orthorhombic CaMg2WN4 (calcium magnesium tungsten nitride) (Pmn21, no. 31) | hybrid DFT (HSE06) | calculated band gap 4.39 eV
Fe2As (P4/nmm), (001) surface, ending in FeAs over 2 Fe | DFT (r2SCAN) | surface energy 0.78 J/m2
orthorhombic intermetallic ZrV14W (Cmmm, no. 65) | DFT (r2SCAN) | electrons per atom (filled shells, Zr 4d) 3.5 | band centre from the Fermi level (filled shells, Zr 4d) -2.02 eV | electrons per atom (filled shells, V 3d) 3.9 | band centre from the Fermi level (filled shells, V 3d) -1.54 eV | electrons per atom (filled shells, W 5d) 5.2 | band centre from the Fermi level (filled shells, W 5d) -2.21 eV
rhombohedral SrCa8Sb6 (strontium calcium antimonide) (R-3, no. 148) | r2SCAN with spin–orbit coupling | undoped Seebeck coefficient (a, 900 K) -159 μV/K | undoped Seebeck coefficient (c, 900 K) 321 μV/K
Sr2MgAu2 (P4/mbm) | DFT (r2SCAN) | field gradient Vzz (Sr) -3.45 ×10²¹ V/m² | field gradient's asymmetry (Sr) 0.52 | quadrupole coupling size (Sr) 25.5 MHz | highest NQR line (Sr) 4.15 MHz | field gradient Vzz (Mg) 0.78 ×10²¹ V/m² | field gradient's asymmetry (Mg) 0.00
beta-silicon nitride (P63/m, no. 176), C-H pair (C_{Si}–H_{i}) | hybrid DFT (HSE06) | binding energy (positive if they attract) (Fermi level at the valence band's top) 0.55 eV | binding energy (positive if they attract) (Fermi level at mid-gap) 1.00 eV | binding energy (positive if they attract) (between neutral defects) 1.99 eV
MgInTe2 (R-3m) | r2SCAN+rVV10 | interband ε2 (3 eV) 3.9 | interband ε2 (5 eV) 9.8
tetragonal CNZr4 (I41md, no. 109) | DFT (r2SCAN) | reflectance (450 nm) 38 % | reflectance (550 nm) 40 % | reflectance (633 nm) 44 % | reflectance (650 nm) 44 %
Nb3Si2(100)/BaWO4(112) | r2SCAN+rVV10 | shortest distance across 1.95 Å | interface dipole 0.118 eV
Co2RhIr2 (P-3m1) | DFT (r2SCAN) | states at the Fermi level 0.99 per eV per atom
C13H11ClN2O2 (P-1) | r2SCAN+rVV10 | electrons per atom (filled shells, C 2p) 2.8 | band centre from the valence band top (filled shells, C 2p) -5.04 eV | electrons per atom (filled shells, H 1s) 0.7 | band centre from the valence band top (filled shells, H 1s) -6.08 eV | electrons per atom (filled shells, O 2p) 4.3 | band centre from the valence band top (filled shells, O 2p) -4.07 eV
rhombohedral intermetallic SrAu2Ga (R-3m, no. 166) | DFT (r2SCAN) | field gradient Vzz (Sr) -4.65 ×10²¹ V/m² | field gradient's asymmetry (Sr) 0.00 | quadrupole coupling size (Sr) 34.3 MHz | highest NQR line (Sr) 5.71 MHz | field gradient Vzz (Ga) 8.00 ×10²¹ V/m² | field gradient's asymmetry (Ga) 0.00